According to AM05, rock-salt AgCl [Fm-3m] has a cell volume V (8 atoms) of 165.6 Å³ and a volume per atom of 20.70 Å³.

At the PBEsol level, CoRh [Pmma] shows a cell volume V of 48.44 Å³ and a number of atoms in the cell of 4.